Formula	Symmetry	Method	Result
Co₃NiGe₄	C2/m	PBEsol	unit cell volume 206.2 Å³; number of formula units Z 2; volume per atom 12.89 Å³
LaScPt₂Ge₂	P3̄m1	rev-vdW-DF2	unit cell volume (Z = 1) 119.0 Å³